Formula; Symmetry; System; Method; Result
C2Zr3; P-3m1; -; r2SCAN; minimum optical phonon frequency ω_min at the Γ point (imaginary modes negative) 119.9 cm⁻¹
AlBiPt2Zr2; I-42d; -; PBEsol; minimum optical phonon frequency ω_min at the Γ point (imaginary modes negative) 81.97 cm⁻¹
In4GaAs5; I-4; -; rev-vdW-DF2; minimum optical phonon frequency ω_min at the Γ point (imaginary modes negative) 52.89 cm⁻¹
AlB2-type HfB2; P6/mmm; +1.5% uniaxial strain along [11-20]; rev-vdW-DF2; minimum optical phonon frequency ω_min at the Γ point (imaginary modes negative) 437.4 cm⁻¹
AlCl6Cs2K; Fm-3m; -; r2SCAN; "minimum optical phonon frequency ω_min at the Γ point (imaginary modes negative) 32.82 cm⁻¹; mean high-frequency relative permittivity 2.593; zero-frequency electronic refractive index (directional average) 1.610; optical birefringence (extraordinary minus ordinary) 0.000"
copper gallium oxide (CuGaO2); I-42d; -; PET-OMat-S (machine-learned potential); minimum optical phonon frequency ω_min at the Γ point (imaginary modes negative) -57.52 cm⁻¹
H5InRb2; I4mm; -; HISS; minimum optical phonon frequency ω_min at the Γ point (imaginary modes negative) -287.7 cm⁻¹
AgPt7; Fm-3m; same cell size and shape as Pt7Ni; EAM (force field); minimum optical phonon frequency ω_min at the Γ point (imaginary modes negative) 77.85 cm⁻¹
oxygen difluoride (OF2); I41/amd; -; r²SCAN+D3(BJ); minimum optical phonon frequency ω_min at the Γ point (imaginary modes negative) 11.62 cm⁻¹
barium hexafluorostannate (BaSnF6); R-3m; -; PBEsol; minimum optical phonon frequency ω_min at the Γ point (imaginary modes negative) -50.42 cm⁻¹
AlCl5Cs2; I4mm; -; PET-OMAD-S (machine-learned potential); minimum optical phonon frequency ω_min at the Γ point (imaginary modes negative) 38.21 cm⁻¹
indium(III) oxide (In2O3); C2/m; -; LC-ωPBE; minimum optical phonon frequency ω_min at the Γ point (imaginary modes negative) 62.93 cm⁻¹